DFT results

InGa₆AlN₈ (P4̄2m)
functional: r2SCAN+SOC
volume of the unit cell: 187.5 Å³
number of atoms in the cell: 16

MnNi (Pmma)
functional: PBEsol
cell volume (4 atoms): 41.05 Å³

In₂Ga₂BAs₅ (Cm)
functional: MACE-MPA-0 (machine-learned potential)
volume of the unit cell: 477.0 Å³
number of formula units Z: 2

K2AgYb3S6 (C2/m)
functional: SevenNet-l3i5 (machine-learned potential)
remark: doubtful: it relaxed to a cell whose proportions differ from the given one's by over 8%
volume of the unit cell (Z = 2): 590.4 Å³
volume per atom: 24.60 Å³

Zn8SeTe7 (Pmm2)
functional: LDA
conventional cell volume: 426.1 Å³
number of formula units Z: 1
volume per atom: 26.63 Å³

CsCl-type LaAg
functional: WC
unit cell volume (2 atoms): 52.71 Å³

Sc₂Al (P6₃/mmc)
functional: r2SCAN
volume of the unit cell: 127.6 Å³
number of atoms in the cell: 6
volume per atom: 21.27 Å³

PbHgSe₂ (P3m1)
functional: r2SCAN
cell volume (8 atoms): 272.2 Å³

LiLa₄AuO₈ (Cmmm)
functional: r2SCAN
volume of the conventional unit cell: 413.3 Å³
number of atoms in the cell: 28

SiGe5P6 (Cm)
functional: rVV10
cell volume V (Z = 2): 536.9 Å³
volume per atom: 22.37 Å³

β-MnO2 (P42/mnm)
functional: r2SCAN+rVV10
cell volume V (Z = 2): 54.60 Å³

In₃Pb (Cmmm)
functional: WC
unit cell volume: 218.3 Å³
number of formula units Z: 2

Y2Ni6B (R-3m)
functional: r2SCAN
cell volume V (hexagonal axes, 27 atoms): 351.8 Å³

Sr₂CuZnO₄ (P4/mmm)
functional: r2SCAN+D4
unit cell volume (8 atoms): 125.7 Å³

Bi₂Si₂O₇ (Fd3̄m)
functional: optB88-vdW
conventional cell volume: 986.2 Å³
number of atoms in the cell: 88

Sr₂Sn(OH)₈ (P2₁/c)
functional: HSE06
unit-cell volume: 377.7 Å³
number of atoms in the cell: 38

CrIr₃ (Pm3̄m)
functional: LDA
unit-cell volume: 52.68 Å³
number of formula units Z: 1
volume per atom: 13.17 Å³

wurtzite InSb (P6₃mc)
functional: SCAN
unit cell volume: 138.6 Å³
number of formula units Z: 2

MnCo3B2 (Fmm2)
functional: r2SCAN
unit cell volume: 212.9 Å³
number of formula units Z: 4

NiAl (P6/mmm)
functional: r2SCAN
unit cell volume: 82.48 Å³
number of atoms in the cell: 6

Au2In (P63/mmc)
functional: PET-OMat-S (machine-learned potential)
unit cell volume: 118.7 Å³
number of atoms in the cell: 6

Ni₃SbSn₂ (P6/mmm)
functional: PBEsol
volume of the unit cell: 101.2 Å³
number of atoms in the cell: 6
volume per atom: 16.87 Å³

CdBeSe₂ (I4̄2d)
functional: r2SCAN
conventional cell volume: 354.7 Å³
number of atoms in the cell: 16

Au₂CuSn₄ (C2/m)
functional: r2SCAN
volume of the unit cell (14 atoms): 317.6 Å³